First-principles data

[DFT-r2SCAN] TaFeNiIr in Pmmm: elastic constant (C44) = 164 GPa, elastic constant (C55) = 158 GPa, elastic constant (C66) = 181 GPa
[DFT-r2SCAN] LaCuSi3 in I4mm: permittivity at 633 nm (ε1) = -1.5, permittivity at 633 nm (ε2) = 30
[r²SCANh] CaMg2Ga2N4 in Cm: formation energy = -0.84 eV/atom
[DFT-r2SCAN] NiPtGa in C2/m: bulk modulus = 204 GPa
[DFT-r2SCAN] BaCuScS3 in Cmcm, T = 300 K: cubic forces at classical thermal displacements percent of harmonic = 21, four phonon percent of heat carrying phonons scattering = 9, tunnelling percent of conductivity = 6
[DFT-HSE06] barium tellurate in I41/a: calculated least direct gap = 4.63 eV, calculated band gap with spin-orbit coupling = 4.62 eV, calculated least direct gap with spin-orbit coupling = 4.62 eV
[DFT-r2SCAN] Sc5Zn2Te in I4/mcm: mean Bader basin volume (Sc) = 14.3 Å³, mean Bader basin volume (Zn) = 28.8 Å³, mean Bader basin volume (Te) = 37.9 Å³
[DFT-HSE06] rutile germania, tin interstitial migration, +2 charge state (remark: r2SCAN's barrier changed by -0.31 eV from the smaller supercell to the larger, so it may not be converged in the cell's size; In r2SCAN, at the highest saddle, a mostly filled level lies 0.25 eV above the host's conduction edge, so with that method's gap the defect may not hold this charge there): migration barrier (within the (0 0 1) plane) = 3.51 eV
[r²SCAN+rVV10 shifted to the HSE06 gap] TlPuBr6 in R-3: refractive index at 589 nm (across c) = 2.28, refractive index at 589 nm (along c) = 2.57
[DFT-r2SCAN] Ag5BiO4 in P21/c: mean Bader basin volume (Ag) = 19.6 Å³, mean Bader basin volume (Bi) = 18.4 Å³, mean Bader basin volume (O) = 12.1 Å³
[DFT-r2SCAN] Lu5In in P4/mmm: lowest optical phonon at the zone centre (negative if imaginary) = 47.41 cm⁻¹
[PET-OMat-S (machine-learned potential)] KMnBiCl6 in P312: volume = 31.8 Å³/atom
[DFT-r2SCAN] B20 cobalt monosilicide in P213, interstitial silicon (remark: with the framework broken): binding energy of one added Si atom = -6.27 eV
[DFT-HSE06] Ba2InV3O11 in P21/c: calculated band gap = 4.64 eV
[DFT-r2SCAN] UReB3 in P63/mmc: states at the Fermi level = 0.47 per eV per atom
[DFT-r2SCAN] ordered Ge0.875Si0.125 in Cm (remark: without LO-TO splitting): highest zone-center phonon = 392 cm-1